Calculated properties

Calculations on the 2p core orbital of vanadium in CuV2S4 (space group No. 227) (reference: vanadium, in space group 229) with r²SCAN yield a binding energy relative to the Fermi level of 514.01 eV, a BE shift of 1.91 eV, an initial-state term of the binding energy shift ΔEB of 0.80 eV and a relaxation contribution to the binding energy shift of 1.11 eV. Calculations on the Zr 3d core level of ZrAu2 (space group I4/mmm) (reference: zirconium, in space group 194) with r²SCAN yield a binding energy relative to the Fermi level of 179.93 eV, a BE shift of 1.13 eV, an initial-state term of the binding energy shift ΔEB of 1.25 eV and a relaxation contribution to the binding energy shift of -0.12 eV. With r²SCAN, we obtain for the Ni 2p core level of L12 Ni3Pt (space group Pm-3m) (reference: NiAl, in space group 221) a binding energy relative to the Fermi level of 851.97 eV, a BE shift of -0.83 eV, an initial-state term of the binding energy shift ΔEB of 0.08 eV and a relaxation contribution to the binding energy shift of -0.91 eV. Calculations on the 2p core orbital of titanium in TiCr2AlC2 (space group No. 194) (reference: titanium, in space group 194) with r²SCAN yield a binding energy relative to the Fermi level of 454.14 eV, a BE shift of 0.34 eV, an initial-state term of the binding energy shift ΔEB of -0.15 eV and a relaxation contribution to the binding energy shift of 0.48 eV. Calculations on the 2p core orbital of copper in Sr2Cu2O5 (space group No. 55) (reference: copper, in space group 225) with r²SCAN yield a binding energy relative to the Fermi level of 931.94 eV, a BE shift of -0.76 eV, an initial-state term of the binding energy shift ΔEB of 0.58 eV and a relaxation contribution to the binding energy shift of -1.34 eV. With HSE, we obtain for the 2p3/2 core orbital of sulfur in Chevrel-phase TmMo6S8 a binding energy relative to the Fermi level of 161.12 eV. Calculations on the 2p core orbital of manganese in hexagonal Mn3Sn (space group No. 194) (reference: ferromagnetic MnP, in space group 62) with r²SCAN yield a binding energy relative to the Fermi level of 638.44 eV, a BE shift of -0.26 eV, an initial-state term of the binding energy shift ΔEB of -0.46 eV and a relaxation contribution to the binding energy shift of 0.20 eV. Calculations on the 2p3/2 core orbital of silicon in CsCl-type RuSi with HSE yield a binding energy relative to the Fermi level of 100.38 eV. With r²SCAN, we obtain for the 3d core orbital of niobium in NbReSi (space group No. 189) (reference: niobium, in space group 229) a binding energy relative to the Fermi level of 203.68 eV, a BE shift of 1.38 eV, an initial-state term of the binding energy shift ΔEB of 1.48 eV and a relaxation contribution to the binding energy shift of -0.10 eV. Calculations on the 3d5/2 core orbital of yttrium in Y2Mo3Si4 (space group No. 14) with HSE yield a binding energy relative to the Fermi level of 154.45 eV. With r²SCAN, we obtain for the 2p core orbital of vanadium in V5Mo4Al (space group No. 123) (reference: vanadium, in space group 229) a binding energy relative to the Fermi level of 512.37 eV, a BE shift of 0.27 eV, an initial-state term of the binding energy shift ΔEB of 0.26 eV and a relaxation contribution to the binding energy shift of 0.01 eV. With r²SCAN, we obtain for the P 2p core level of Ni2SnP (space group Pnma) (reference: CoP, in space group 62) a binding energy relative to the Fermi level of 128.90 eV, a BE shift of -0.60 eV, an initial-state term of the binding energy shift ΔEB of -0.56 eV and a relaxation contribution to the binding energy shift of -0.04 eV. With r²SCAN, we obtain for the 2p core orbital of sulfur in famatinite Cu3SbS4 (reference: 2H-TaS2, in space group 194) a binding energy relative to the Fermi level of 161.92 eV, a BE shift of 1.11 eV, an initial-state term of the binding energy shift ΔEB of 1.30 eV and a relaxation contribution to the binding energy shift of -0.19 eV.